DFT results

Calculations on Os2OF8 [C2/m] with r²SCAN+rVV10 shifted to the HSE06 gap yield a refractive index n (λ → ∞) of 1.97, a high-frequency dielectric constant of 3.89, a real part of the complex refractive index at 589 nm of 2.13, a birefringence in the long-wavelength limit of 0.707, a birefringence Δn at 589 nm of 0.990 and a photon energy hν at the 1 per micron onset of direct absorption of 3.31 eV.

Calculations on monoclinic Ca3Pd7Bi4 [C2/m] with DFT-r2SCAN yield a plasma frequency of 2.91 eV, a Fermi velocity v_F (rms) of 4.22 ×10⁵ m/s, a λ × ρ_0 of 26.6 ×10⁻¹⁶ Ω m², a smallest intraband plasma frequency of 2.48 eV, a maximum Drude plasma frequency of 3.46 eV and a resistivity × MFP along the best axis of 19.2 ×10⁻¹⁶ Ω m².

Calculations on cubic MoSI [F-43m] (at T = 600 K) with DFT-r2SCAN yield a Λ_median of heat-carrying phonons of 21 nm, a median group velocity of heat-carrying phonons of 2.3 km s⁻¹ and a median lifetime of heat-carrying phonons of 9.2 ps.

Calculations on Ba3Bi(BO3)3 [R-3] with DFT-r2SCAN (remark: without LO-TO splitting) yield a highest phonon wavenumber at q = 0 (without LO–TO splitting) of 1283 cm^-1.

With r²SCAN+rVV10 and r²SCAN, we obtain for CsTaI6 [C2/c] a mean LO phonon frequency ω_LO of 16 meV.

Calculations on the v_S defect in triclinic K2Au2SnS4 [P-1] (2i site, fractional coordinates 0.21, 0.5, 0.26, growth regime where this defect forms most readily) with r²SCAN+rVV10 with HSE06 band edges (remark: further charges may be stable) yield a midgap formation energy of 1.07 eV.

Calculations on the Tm_Cd defect in tetragonal AgCd2InS4 [I-42m] with DFT-HSE06 (remark: 4f levels left out) yield a (+1/0) defect level above the top of the valence band of 1.74 eV and a (+1/0) defect level below the bottom of the conduction band of 0.03 eV.

With DFT-r2SCAN, we obtain for La2MgAu4Al3 [P-4m2] a spectral width of the indefinite-permittivity range of 0.00 eV and a mean imaginary part of the interband dielectric function from 800 to 2500 nm of 36.

Calculations on monoclinic LaAgIn3 [C2/m] with DFT-r2SCAN yield an electric field gradient V_zz at La of -2.36 ×10²¹ V/m², a La quadrupolar asymmetry parameter η_Q of 0.33, a magnitude of the La quadrupole coupling constant of 11.8 MHz, a position of the highest-frequency peak in the lanthanum NQR spectrum of 2.49 MHz, an electric field gradient V_zz at Ag of -1.24 ×10²¹ V/m² and an Ag quadrupolar asymmetry parameter η_Q of 0.15.

With DFT-r2SCAN, we obtain for tetragonal CrZn3 [I4/mmm] a net spin moment of 0.00 μB per atom.

Calculations on BaAg2SnSe2S2 [C2] with r²SCAN with spin–orbit coupling (remark: The undoped crystal's own electrons and holes change the coefficient by 10 μV/K or more up to 10¹⁸ per cm³ at 900 K, and the second set's often at heavier doping and lower temperature too. Those values hang on the gap, and on giving electrons and holes the same relaxation time. r2SCAN usually makes a gap too narrow. HSE06 gives these bands a gap of 1.14 eV) yield a Seebeck coefficient α at room temperature without doping of -208 μV/K, a Seebeck coefficient α at 600 K without doping of -98 μV/K and a Seebeck coefficient α at 900 K without doping of -40 μV/K.

With DFT-r2SCAN, we obtain for monoclinic Cu2HgSiSe2S2 [C2] a static ε_r of 14.6.